Simulation summary

## RbGaUBr6 (P-31c)
r²SCAN+U results
volume of the unit cell (Z = 2): 738.2 Å³
volume per atom: 41.01 Å³

## ZrCo4Si2 (P42/mnm)
r2SCAN results
volume of the unit cell: 177.0 Å³
number of atoms in the cell: 14

## NiAs-type MgSe
PET-OMAD-S (machine-learned potential) results
unit cell volume: 81.26 Å³
number of atoms in the cell: 4

## Tl2Mn2(SO4)3 (P213)
r²SCAN+U results
conventional cell volume: 1071 Å³
number of atoms in the cell: 76

## Ga2PSb (Cm)
r2SCAN results
volume of the unit cell (16 atoms): 387.2 Å³

## PtTe5TiY (Cmc21)
r²SCAN+rVV10 results
volume of the conventional unit cell (32 atoms): 870.7 Å³

## HfAl2 (Cmmm)
PBEsol results
unit cell volume (12 atoms): 207.3 Å³
volume per atom: 17.27 Å³

## F2Hg3Se2 (I213)
HSE06+D3 results
volume of the unit cell: 576.8 Å³
number of formula units Z: 4

## CNTi2 (R-3m)
LDA results
conventional cell volume (hexagonal axes): 112.8 Å³
number of formula units Z: 3

## AlBNSb (Pmm2)
PET-MAD-S 1.6 (machine-learned potential) results
volume of the unit cell (4 atoms): 58.50 Å³
volume per atom: 14.63 Å³

## AlCo2Zr2 (P4/mbm)
r2SCAN results
unit cell volume: 159.0 Å³
number of formula units Z: 2

## BKO2 (R-3c)
SCAN results
volume of the conventional unit cell (hexagonal axes): 1004 Å³
number of atoms in the cell: 72

## PSc2Se (R3m)
HSE06 results
cell volume V (hexagonal axes, 12 atoms): 235.3 Å³

## MnVO4 (Cmcm)
r²SCAN+U results
conventional cell volume (Z = 4): 282.5 Å³

## AuSnY (P63mc)
PET-OMAD-S (machine-learned potential) results
cell volume: 136.5 Å³
number of atoms in the cell: 6

## NTi2Zr (Cmmm)
SevenNet-l3i5 (machine-learned potential) results
unit cell volume (Z = 2): 122.2 Å³

## Ba3Sr3Zn2 (Immm)
BEEF-vdW results
cell volume: 730.5 Å³
number of formula units Z: 2

## Ga3MoZr (C2/m)
PBEsol results
unit-cell volume: 647.2 Å³
number of atoms in the cell: 40
volume per atom: 16.18 Å³

## LaMg5Ga2 (Immm)
r²SCAN+rVV10 results
unit-cell volume (Z = 2): 365.8 Å³

## Co5Al2 (R-3m)
PBEsol results
unit cell volume (hexagonal axes): 232.9 Å³
number of formula units Z: 3
volume per atom: 11.09 Å³

## CaC2-type BaO2
PBEsol results
unit cell volume (6 atoms): 96.18 Å³

## ScSe2Y (R3m)
optB86b-vdW results
cell volume V (hexagonal axes, 12 atoms): 263.8 Å³
volume per atom: 21.98 Å³

## FeH6MgRb2 (P-3m1)
r²SCAN+rVV10 results
unit cell volume: 145.2 Å³
number of atoms in the cell: 10
volume per atom: 14.52 Å³

## AlAs2Hf6 (P-62m)
r2SCAN results
unit cell volume (9 atoms): 175.2 Å³
volume per atom: 19.46 Å³